Calculations on amorphous Si87Ca13 oxynitride with 66% N with r²SCAN+rVV10 (remark: a learned potential made the glass) yield a Cahill–Pohl κ_min at room temperature of 1.4 W/(m·K), a Cahill-Pohl lower limit to the thermal conductivity at high T of 1.9 W/(m·K), a longitudinal sound velocity of 8.31 km s⁻¹ and a transverse elastic wave velocity of 4.81 km s⁻¹.
Calculations on BN glass (atomic ratio B:N = 54:46, 2.716 g/cc) with r²SCAN+rVV10 (remark: a learned potential made the glass) yield a Cahill–Pohl κ_min at room temperature of 1.9 W/(m·K), a Cahill-Pohl lower limit to the thermal conductivity at high T of 4.0 W/(m·K), a longitudinal sound velocity of 12.6 km s⁻¹ and a transverse elastic wave velocity of 7.60 km s⁻¹.